compound	symmetry	theory	remark	result
cubic Sr2TiSiO6	Fm-3m	r2SCAN	-	magnetic moment per formula unit 0.00 μB
WFeCoSi	F-43m	PBEsol+SOC	another spin order may be lower	magnetic moment 2.41 μB/formula unit